DFT results

According to DFT-PBE, Cs4RbAu5 (I4/m) has a crystal density of 5.32 g/cc, a decomposition energy ΔEd (compound minus competing phases) of 10 meV/atom and an atomization energy per atom of 2.19 eV/atom.

At the PBEsol+DMFT at 600 K with a fixed double counting level, Li5Mn3P4 (P-42m) (double counting: fixed, kelvin: 600) shows a DMFT magnetic-ion character of the band-edge states (lesser of the two edge values, 0 if there is no gap or a broad band defines it) of 0.0 %.

At the DFT (r2SCAN) level, Ga2S3 (R-3c) (on the lattice of In2S3) (remark: doubtful) shows an average DOS within approximately ±0.2 eV of the Fermi level of 0.017 states/eV per atom.

According to DFT (r2SCAN), Sr2CaCr2O5 (Immm) has a maximum local magnetic moment of 2.67 Bohr magnetons, a μ0M of 0.00 T and an energy of the lowest non-ferromagnetic order relative to the ferromagnetic state of -338 meV per magnetic atom.